When O vacancy in PrOBr [P4/nmm] is calculated with r2SCAN+rVV10 with HSE06 band edges (remark: further charges may be stable), the no. of unpaired e⁻ (charge +2) is 0.00, the no. of unpaired e⁻ (charge +1) is 1 and the no. of unpaired e⁻ (charge 0) is 0.00. We ran hybrid DFT (HSE06) on silicon ditelluride (SiTe2) [I-42d, No. 122] and found that its calculated smallest direct gap is 2.15 eV, its calculated band gap with SOC is 1.36 eV and its calculated lowest direct energy gap with spin–orbit effects is 1.95 eV. We ran DFT (r2SCAN) on NiCu2Zn [I4/mmm, No. 139] and found that its mass per unit volume is 9.03 g cm⁻³, its E_compound − E_competing phases is 49 meV per atom, its E_coh is 3.56 eV per atom and its density of states at the Fermi level is 0.39 per eV per atom. When the (011) surface of MnNbF6 [P-1] (ending in half a plane of F over 2 F and MnNb) is calculated with r2SCAN+U, the magnetization integrated within the sphere around each topmost Mn atom is 4.18 Bohr magnetons and the magnetization integrated within the sphere around each topmost Nb atom is 0.43 Bohr magnetons. When GeAsTe3 [P-31m, No. 162] is calculated with r2SCAN+rVV10 shifted to the HSE06 gap, the refractive index at 589 nm (E ⊥ c) is 5.14 and the refractive index n_c at 589 nm is 4.86. When BiGaO3 [Pcca] is calculated with DFT (r2SCAN), the m_h* along b is 1.3 m_e, the c-axis hole effective mass is 1.7 m_e and the hole eff. mass (a direction) is 1.9 m_e. We ran DFT (r2SCAN) on the (10-10) surface of C14 WBe2 (top layer 2 Be, then 2 Be and W2Be and, on the other side, top layer 2 Be, then W2Be) and found that its average surface energy is 3.51 J/m² and its mean surface stress (f_xx + f_yy)/2 (tension positive) is 2.4 N/m. We ran r2SCAN with HSE06 band edges on O vacancy in ScNbO4 [Pnc2] (site 4c at 0.19 0.21 0.29, in the growth that favours it most) (remark: further charges may be stable) and found that its formation energy (charge +2, Fermi level at VBM) is -5.11 eV, its formation energy (charge +1, Fermi level at VBM) is -1.66 eV and its formation energy (charge 0, Fermi level at VBM) is 2.42 eV. We ran DFT (r2SCAN) on Hf6C5O [C2/m, No. 12] and found that its stiffness matrix element C46 is 9.8 GPa. We ran rVV10 on C18H14N2O2Te2 [P21/c, No. 14] (remark: without LO-TO splitting) and found that its highest Γ-point phonon frequency is 3118 1/cm. We ran RPBE on Sr2ScO3Cl [P4/nmm, No. 129] (compare: mixture) and found that its volume V from the Hammer–Hansen–Nørskov functional (RPBE) is 18.22 Å³ per atom and its ΔE_f (RPBE) is -2.859 eV per atom. We ran DFT (r2SCAN) on Nb12IrAl3 [Pmmm, No. 47] and found that its DOS at E_F is 0.97 per eV per atom. When a Se-on-Al antisite defect in Ag2Al2Se3S [C2, No. 5] (in the growth environment that most promotes this defect) is calculated with r2SCAN with HSE06 band edges, the formation energy (charge +1, Fermi level at VBM) is 1.12 eV, the formation energy (charge 0, Fermi level at VBM) is 1.93 eV, the formation energy (charge -1, Fermi level at VBM) is 3.21 eV, the formation energy (charge -2, Fermi level at VBM) is 5.49 eV and the formation energy (charge -3, Fermi level at VBM) is 7.87 eV. When Fe3(PO4)(OH)6·3H2O [R3m, No. 160] is calculated with r2SCAN+U+rVV10, the B_0 is 64 GPa. We ran DFT (r2SCAN) on dipotassium tetrafluoroberyllate (K2BeF4) [Pnma, No. 62] and found that its stiffness matrix element C11 is 71.1 GPa, its stiffness matrix element C12 is 24.9 GPa, its stiffness matrix element C13 is 25.0 GPa, its stiffness matrix element C22 is 57.8 GPa, its stiffness matrix element C23 is 19.0 GPa and its stiffness matrix element C33 is 58.7 GPa. When W2Rh2CoAl5 [P-1, No. 2] (P-1 configuration) is calculated with hybrid DFT (HSE06) (remark: doubtful: it includes the strain energy of another functional's geometry), the E_form is -0.51 eV per atom.